{"formula": "MnPd3Co3Pt intermetallic", "sg": "P4mm, tetragonal", "case": "lattice fixed to that of MnFe3Co3Pt", "xc": "optB88-vdW", "net magnetic moment [μB per atom]": 1.1}
{"formula": "Zr4TaFe5 intermetallic", "sg": "P4/mmm, tetragonal", "xc": "r²SCAN", "net magnetic moment [μB per atom]": 0.0}